r²SCAN shifted to the HSE06 gap run on rhombohedral Ba3CdPtO6 (R-3c) finished: onset of direct absorption at 1 per μm = 4.10 eV, computed onset above band gap = 0.32 eV, onset of direct absorption at 10 per μm = 5.11 eV, direct absorption at 589 nm = 0.00 per μm, efficiency of an ideal solar cell 0.5 μm thick by direct absorption = 0.0 %
PBEsol run on monoclinic Ag2CuGa2 (C2/m) finished: density = 9.116 g/cm³, mean distance to the nearest neighbour = 2.702 Å, lattice constant a = 8.741 Å, lattice constant b = 3.806 Å, lattice constant c = 6.248 Å, β of the conventional cell = 132.8 °
r²SCAN+U run on orthorhombic MnCr2O4 (Pnma) finished: formation energy = -2.26 eV per atom
r²SCAN and r²SCAN+rVV10 run on rhombohedral ZnIn4P4S (R3m) finished: electronic permittivity = 8.71, ionic permittivity = 3.43, refractive index = 2.95, birefringence = 0.041, reflectance below the gap = 0.244, electronic polarisability = 42.0 Å³ per formula unit
the Bethe-Salpeter equation (on r²SCAN's bands) run on monoclinic CsAsOF4 (P2_1/c) finished: binding energy of the lowest singlet exciton by the Bethe-Salpeter equation = 2.743 eV, height of the lowest singlet exciton above the lowest triplet = 300.3 meV, best-polarised oscillator strength of the first bright exciton = 0.3 per nm³, total oscillator strength of the first bright exciton = 0.19 per nm³, separation of the lowest singlet from the first that isn't dark = 407 meV, height of the first bright exciton above the lowest singlet = 724 meV
r²SCAN+rVV10 run on I-4 Cu2ZnGeTe4(001) on Fm-3m MgO(100) finished: work of separation = 0.52 J/m², shortest distance across = 2.01 Å
SevenNet-0 (machine-learned potential) run on tetragonal Fe6GaIn (P4/mmm), fixed Fe6GaAl cell finished: elastic constant C44 = 96.71 GPa, Poisson's ratio (Hill average) = 0.356
SevenNet-0 (machine-learned potential) run on orthorhombic ZrNbCN (Pmma) finished: volume = 11.9 Å³ per atom
r2SCAN run on monoclinic NbON (P2_1/m) finished: formation energy = -1.92 eV per atom
r2SCAN run on monoclinic NaLi2PbF8 (P2/m) finished: magnetisation = 0.079 T
r2SCAN run on tetragonal Ta5Fe (P4/mmm), +1.2% (100) biaxial strain finished: lattice constant c = 9.975 Å, density = 15.59 g/cm³, mean distance to the nearest neighbour = 2.782 Å, shortest distance from Ta to its first shell of neighbours = 2.719 Å, longest distance from Ta to its first shell of neighbours = 3.483 Å, strain normal to the (100) plane = -1.269 %
r²SCANh run on orthorhombic Sr9As4O3 (Cmc2_1), NSP calculation finished: computed least direct gap = 2.12 eV, density = 4.36 g/cm³